* RuOsIr4Zn2Ga4Ge4 (space group Pnn2): DFT-r2SCAN volume of the conventional unit cell (32 atoms) 481.3 Å³